NbTiCN in P3m1 by r²SCAN -> E_f -0.96 eV per atom
TlPt2Se3 in P6_3mc by r²SCAN -> E_f -0.52 eV per atom
NaSrHg2 in Fm-3m by r²SCAN -> E_f -0.40 eV per atom
AuPd2Sn in P-6m2 by MACE-MPA-0 (machine-learned potential) -> E_f -0.20 eV per atom